{"compound": "VK₂I₃F", "space_group": "Immm", "method": "LDA", "volume of the unit cell (Z = 2) [Å³]": 406.7, "volume per atom [Å³]": 29.05}
{"compound": "Ga₃Ta₂Ge", "space_group": "Amm2", "method": "r²SCAN", "unit cell volume [Å³]": 192.7, "number of atoms in the cell": 12}
{"compound": "tetragonal Na3PS4", "space_group": "P-421c", "method": "r2SCAN+rVV10", "unit-cell volume (Z = 2) [Å³]": 332.8}
{"compound": "PdSe2O5", "space_group": "C2/c", "method": "LDA", "unit cell volume [Å³]": 414.1, "number of atoms in the cell": 32}
{"compound": "MoO₃ (molybdenum trioxide)", "space_group": "P6₃", "method": "HSE06", "unit cell volume (Z = 2) [Å³]": 98.32}
{"compound": "Ca₂N₂S", "space_group": "C2/c", "method": "PBEsol+D3(BJ)", "unit-cell volume [Å³]": 322.3, "number of formula units Z": 4}
{"compound": "Y₃PSe₂", "space_group": "C2/m", "method": "PET-OMAD-S (machine-learned potential)", "unit cell volume [Å³]": 271.8, "number of formula units Z": 2}
{"compound": "V₃TaB₄", "space_group": "Pm", "method": "GGA-PBEsol", "unit-cell volume (Z = 1) [Å³]": 76.22}
{"compound": "ZnV₄C₂S", "space_group": "P-6m2", "method": "LDA", "unit cell volume [Å³]": 87.81, "number of formula units Z": 1, "volume per atom [Å³]": 10.98}
{"compound": "TaP", "space_group": "Fdd2", "method": "GGA-PBE", "unit cell volume (16 atoms) [Å³]": 254.7, "volume per atom [Å³]": 15.92}
{"compound": "B1 thorium monoantimonide", "method": "r²SCAN", "unit cell volume [Å³]": 259.1, "number of atoms in the cell": 8, "volume per atom [Å³]": 32.39}
{"compound": "CdCl2-type nickel chloride", "space_group": "R-3m", "method": "PBE+U", "cell volume V (hexagonal axes, Z = 3) [Å³]": 220.9, "volume per atom [Å³]": 24.54}
{"compound": "alpha-strontium manganite", "space_group": "P6₃/mmc", "method": "r²SCAN", "conventional cell volume (Z = 4) [Å³]": 231.8}
{"compound": "Ag₃PSe₄", "space_group": "Pmn2₁", "method": "GGA-PBEsol", "volume of the conventional unit cell (16 atoms) [Å³]": 373.0}
{"compound": "Zn₃BaO₄", "space_group": "I4/mcm", "method": "r²SCAN", "unit-cell volume [Å³]": 538.9, "number of atoms in the cell": 32}
{"compound": "Hf4Ti4Ni3Pd", "space_group": "Pm", "method": "GGA-PBEsol", "conventional cell volume [Å³]": 198.5, "number of formula units Z": 1}